Calculated properties

compound; space group; system; functional; harmonic heat capacity at 298 K by r2SCAN [J/(mol K)]; measured
Ca₂RuSi₂; C2/m, no. 12; -; r2SCAN, harmonic, at constant volume; 113.5; -
PbTiO₃; P2/c, no. 13; -; r2SCAN, harmonic, at constant volume; 99.0; PbTiO3 (P4mm): heat capacity 104.4 J/(mol K) (298 K)
Lu2HfO5; Pnma; -; r2SCAN, harmonic, at constant volume; 158.4; -
Hf₅MoSi₄; P4/m, no. 83; -; r2SCAN, harmonic, at constant volume; 223; -
Ag₄Cd₃Al; P4/mmm, no. 123; -; r2SCAN, harmonic, at constant volume; 194.4; -
CuHg2GaSe4; I-4; -; r2SCAN+rVV10, harmonic, at constant volume; 191.2; -
LiIr2Si; Fm-3m; -; r2SCAN, harmonic, at constant volume; 83.2; -
CuGa2AsTe2; I-4m2; -; r2SCAN+rVV10, harmonic, at constant volume; 142.2; -
ZnSiAsP; I2₁2₁2₁, no. 24; -; r2SCAN, harmonic, at constant volume; 86.4; -
Nb₃Ge₂; P4/mbm, no. 127; -; r2SCAN, harmonic, at constant volume; 116.0; -
ordered BeGe₀.₅Si₀.₅N₂; I-4, no. 82; -; r2SCAN, harmonic, at constant volume; 54.0; -
Cs₃ScSe₃; C2/m, no. 12; -; r2SCAN, harmonic, at constant volume; 169.4; -
DyTaO₄; P-1, no. 2; -; r2SCAN, harmonic, at constant volume; 114.6; -
YScSi₂O₇; P2/c, no. 13; -; r2SCAN, harmonic, at constant volume; 185; -
γ-MoC; P-6m2; -; r2SCAN, harmonic, at constant volume; 34.4; MoC (phase not stated): heat capacity 30.9 J/(mol K) (298.15 K)
Ti3O4; I4/mmm; -; r2SCAN, harmonic, at constant volume; 132.3; -
Fe5CoGe2; Pn-3m; -; r2SCAN, harmonic, at constant volume; 183.2; -
Zn₃BeTe₄; Pmn2₁, no. 31; -; r2SCAN+rVV10, harmonic, at constant volume; 186.4; -
Ta3Zn2N; P4132; -; r2SCAN, harmonic, at constant volume; 131.4; -
MgAl₂SiN₄; Cmc2₁, no. 36; -; r2SCAN, harmonic, at constant volume; 119.2; -
Ra₄ZrO₆; R-3c, no. 167; -; r2SCAN, harmonic, at constant volume; 244; -
LuTi₂N; Cmmm, no. 65; -; r2SCAN, harmonic, at constant volume; 84.8; -
SrZn5; P6/mmm; -; r2SCAN, harmonic, at constant volume; 145.2; -
Zr₆Cu₃P₈; Pm, no. 6; -; r2SCAN, harmonic, at constant volume; 379; -
Zr₃Te₂; I4/mmm, no. 139; -; r2SCAN+rVV10, harmonic, at constant volume; 119.5; -
defect chalcopyrite ZnGa₂S₄; I-4, no. 82; -; r2SCAN, harmonic, at constant volume; 155.4; ZnGa2S4 (phase not stated): heat capacity 164.6 J/(mol K) (300 K, smoothed values)
tetragonal Ba₂YTaO₆; -; -; r2SCAN, harmonic, at constant volume; 208; -
Ti2Os2Ir2ZnSi; R-3m; element: Zn; r2SCAN, harmonic, at constant volume; 182.4; -
LiAl₄O₅(OH)₃; R3m, no. 160; -; r2SCAN, harmonic, at constant volume; 221; -
ScMoSi; Pnma, no. 62; -; r2SCAN, harmonic, at constant volume; 66.0; -
K2ZnO2; Ibam; -; r2SCAN+rVV10, harmonic, at constant volume; 110.5; -
Ta3W2B12; R-3m; -; r2SCAN, harmonic, at constant volume; 270; -